Within r2SCAN, cubic AgGd₂Hg (Fm3̄m) is found to have an unscreened plasma frequency of 3.09 eV, a root mean square (RMS) electron velocity on the Fermi surface of 3.54 ×10⁵ m/s and a figure of merit ρ0λ of 20.0 ×10⁻¹⁶ Ω m².